Computed values

| formula | space group | method | result |
|---|---|---|---|
| Hf2AlC3 | P-3m1 | SevenNet-l3i5 (machine-learned potential) | unit cell volume (Z = 1) 71.19 Å³ |
| Eu2 H4 Pt1 | I4/mmm | r2SCAN meta-GGA | cell volume (Z = 2) 188.2 Å³ |
| Ag1 Ba1 Si6 | P4/mmm | DFT (PBEsol) | unit-cell volume 152.6 Å³; number of formula units Z 1 |
| Eu1 Os1 Rh1 Si2 | I-4m2 | r2SCAN meta-GGA | unit cell volume 172.8 Å³; number of atoms in the cell 10 |
| ordered ScSb0.2As0.8 | Immm | HSE06 hybrid DFT | unit cell volume (20 atoms) 428.0 Å³ |
| Co2NiSi2 | Pmma | r2SCAN meta-GGA | conventional cell volume (Z = 2) 113.0 Å³ |
| Ag2 Gd1 | I4/mmm | r2SCAN meta-GGA | cell volume (Z = 2) 130.5 Å³ |
| Hg1 Tl1 | Pm-3m | PET-OMAD-S (machine-learned potential) | unit cell volume (Z = 1) 53.04 Å³ |
| Al3 Ga2 In1 Sb6 | P3m1 | r2SCAN+D3(BJ)+SOC | unit-cell volume 356.5 Å³; number of atoms in the cell 12; volume per atom 29.71 Å³ |
| O6 Ru2 W1 | P21/c | r2SCAN+U | unit cell volume (36 atoms) 395.6 Å³; volume per atom 10.99 Å³ |
| In2 Rh2 Sn1 | P-3m1 | PET-OMat-S (machine-learned potential) | conventional cell volume (Z = 1) 98.95 Å³ |
| BaAg2SiTe4 | I222 | r2SCAN+rVV10 | unit cell volume 503.2 Å³; number of formula units Z 2 |
| S1 Sn1 Te1 | F-43m | HSE12 | volume of the conventional unit cell 1387 Å³; number of atoms in the cell 48 |
| Bi1 Rh2 Sb1 Zr2 | P-4m2 | optB88-vdW | cell volume (6 atoms) 130.1 Å³ |
| rock salt zinc(II) oxide | - | r2SCAN meta-GGA | cell volume V 77.72 Å³; number of formula units Z 4; volume per atom 9.715 Å³ |
| Cr4 O15 Sr6 Y2 | C2 | PBE+U | unit cell volume (Z = 2) 804.6 Å³ |
| Ni2 Pt1 Ti2 | P4/mbm | r2SCAN meta-GGA | unit-cell volume 133.8 Å³; number of formula units Z 2 |
| Rh4 Ti1 | I4/mmm | HSE06 hybrid DFT | cell volume 139.7 Å³; number of formula units Z 2 |
| Ti4Ru3Al | Pmmm | PET-OMat-S (machine-learned potential) | unit cell volume (Z = 1) 119.5 Å³ |
| Hg1 Se1 Te2 Zn2 | P3m1 | DFT (PBEsol) | unit cell volume 168.8 Å³; number of formula units Z 1 |
| NiAs-type barium monoxide | P63/mmc | r2SCAN0 | cell volume (4 atoms) 81.16 Å³ |
| C4H4FN3O | P21/c | r2SCAN+D3(BJ) | unit-cell volume (Z = 4) 477.7 Å³ |
| awaruite (Ni3Fe) | - | EAM (force field) | volume of the conventional unit cell 41.47 Å³; number of formula units Z 1 |
| Ge3 Si2 Sn3 | R3m | DFT (PBEsol) | cell volume V (hexagonal axes) 630.0 Å³; number of formula units Z 3 |
| alpha-TiCr2 | - | revTPSS | cell volume V 310.3 Å³; number of atoms in the cell 24 |
| B2 Ba1 Hf1 O6 | R-3c | SevenNet-l3i5 (machine-learned potential) | volume of the unit cell (hexagonal axes) 805.8 Å³; number of atoms in the cell 60 |
| Pd4AuAl | C2/m | r2SCAN meta-GGA | volume of the unit cell 362.2 Å³; number of formula units Z 4; volume per atom 15.09 Å³ |
| Hf1 N4 Ti4 | I4/m | r2SCAN meta-GGA | unit cell volume 197.1 Å³; number of atoms in the cell 18 |
| Li1 N1 Sr1 | P42/mmc | r2SCAN+rVV10 | volume of the conventional unit cell (Z = 2) 107.0 Å³; volume per atom 17.84 Å³ |
| Rb2HfCl2I4 | C2/m | HSE06 hybrid DFT | cell volume 728.3 Å³; number of formula units Z 2; volume per atom 40.46 Å³ |
| Al8 Co2 Sm1 | Pbam | r2SCAN meta-GGA | cell volume V (44 atoms) 698.7 Å³ |
| W2Cu3Co3 | Amm2 | PET-OMat-S (machine-learned potential) | unit cell volume 195.8 Å³; number of atoms in the cell 16 |